Compound, Space group, Theory, Result
Pb2TlF5, I4/mcm, DFT-r2SCAN, unit-cell volume (32 atoms) 598.7 Å³
AlGa5N3Sb3, Pm, MACE-MPA-0 (machine-learned potential), unit-cell volume 272.9 Å³; number of atoms in the cell 12